Calculated properties

When a (121)-oriented Sr3MgGe2 surface (No. 72) (Sr-terminated, with Sr and SrMg beneath, from the bulk band edges) is calculated with hybrid DFT (HSE06), the surface electron affinity is 1.60 eV.
When a (101)-oriented Zr2FePdBi2 surface (No. 122) (terminated by half a layer of ZrBi, with Pd beneath, from the bulk band edges) is calculated with hybrid DFT (HSE06), the surface electron affinity is 3.01 eV.
We ran r2SCAN+rVV10 on a (100)-oriented MgCd3Te4 surface (No. 215) (terminated by half a layer of Cd, with 2 Te beneath, from the bulk band edges) and found that its surface electron affinity is 3.92 eV.
We ran hybrid DFT (HSE06) on a (100)-oriented B1 yttrium nitride surface (YN-terminated, with YN beneath, from the bulk band edges) and found that its surface electron affinity is 2.65 eV.
We ran hybrid DFT (HSE06) on a (001)-oriented Cu[B(OH)4]Cl surface (No. 85) (Cl-terminated, with 4 H beneath, from the bulk band edges) and found that its surface electron affinity is 4.07 eV.
We ran hybrid DFT (HSE06) on a (10-10)-oriented Cu2GaAlO4 surface (No. 164) (CuO2-terminated, with GaAl beneath, from the bulk band edges) and found that its surface electron affinity is 3.10 eV.
We ran DFT (r2SCAN) on a (010)-oriented double perovskite strontium yttrium tantalate surface (O-terminated, with O and SrO beneath, from the bulk band edges) and found that its surface electron affinity is 1.99 eV.
When a (010)-oriented double perovskite Sc2MnNiO6 surface (10.7 Å film) is calculated with HISS (remark: not the ground state), the surface electron affinity is 4.21 eV.